Calculated properties

crystal & space group & theory & result \\
\hline
D022 NbAl3 & - & rev-vdW-DF2 & cell volume V 128.2 Å³; number of formula units Z 2 \\
GeSnO3 & Pm-3m, #221 & WC & cell volume V 63.97 Å³; number of atoms in the cell 5 \\
Cs2PuCl6 & P-3m1 & HSE06 & cell volume V (9 atoms) 309.8 Å³; volume per atom 34.42 Å³ \\
BaSr2Mg6N6 & P-31m & r2SCAN & cell volume V 222.3 Å³; number of formula units Z 1 \\
ZnSc2Ga2O7 & P63mc, #186 & r2SCAN & cell volume V (24 atoms) 267.6 Å³; volume per atom 11.15 Å³ \\
TaNbMo4 & P-3m1 & HSE06 & cell volume V 96.62 Å³; number of formula units Z 1 \\
CrVTeBr3 & Pmc21, #26 & r2SCAN+U+rVV10 & cell volume V (12 atoms) 309.2 Å³ \\
YB3C3 & Pmma, #51 & PBE & cell volume V 150.2 Å³; number of formula units Z 2; volume per atom 10.73 Å³ \\
σ-Ta2Al & - & PBEsol & cell volume V 501.4 Å³; number of formula units Z 10; volume per atom 16.71 Å³ \\
stibioclaudetite (SbAsO3) & P21/c, #14 & HSE06+D3 & cell volume V 310.0 Å³; number of atoms in the cell 20; volume per atom 15.50 Å³ \\
BaPdO3 & P63mc, #186 & PBEsol & cell volume V (Z = 2) 147.8 Å³; volume per atom 14.78 Å³ \\
LaOH & F-43m, #216 & r2SCAN & cell volume V 182.6 Å³; number of atoms in the cell 12 \\
NbV2Pd8 & C2/m, #12 & r2SCAN & cell volume V 327.6 Å³; number of atoms in the cell 22; volume per atom 14.89 Å³ \\
Pb4Zn2Se3Te3 & C2/m & SevenNet-0 (machine-learned potential) & cell volume V (24 atoms) 714.6 Å³ \\
Ba2HfZrO6 & P4/mmm & PBEsol & cell volume V 145.4 Å³; number of atoms in the cell 10 \\
Ca8CuZn2 & C2/m & r2SCAN & cell volume V (22 atoms) 691.7 Å³ \\